First-principles data

compound & space group & system & method & remark & m$_e$* [m0] \\
\hline
TlFe$_2$PdBr$_8$ & #8 & - & r2SCAN+U+rVV10 & - & 2.00 \\
MgZn$_5$S$_2$Se$_4$ & #8 & - & r²SCAN & - & 0.16 \\
C8H24N6NiO4 & P-1 & - & HSE & doubtful & 5.56 \\
Na$_2$GaI$_3$ & #71 & - & LDA & - & 0.30 \\
Mg$_2$SbO$_2$(AsO$_4$) & #63 & - & r²SCAN & - & 0.94 \\
Zn4InAlO7 & P63/mmc & -2.4% uniaxial strain along [1-100], other dimensions held & GGA-PBEsol & - & 0.23 \\
TlTmTe$_2$ & #166 & - & r2SCAN+rVV10 & - & 0.51 \\
CrAmOS$_2$ & #12 & - & r²SCAN & - & 7.90 \\